Simulation summary

Zr3Zn3N [Fd-3m] / r²SCAN / plasma frequency: 1.9 eV / rms Fermi velocity: 0.23 ×10⁶ m/s / spin-summed density of states at the Fermi energy: 0.43 per eV per atom / λ_tr: 0.44 / λ_tr-weighted median phonon energy: 19 meV / energy below which phonons contribute half of the electrical resistivity at 77 K: 17 meV
niobium phosphide (NbP) [I4_1md, #109], dilute-limit Fe incorporation / r²SCAN (remark: it replaces Nb; with a chemical potential of -2.11 eV for the replaced atom) / solution enthalpy referenced to the pure solute element: 0.83 eV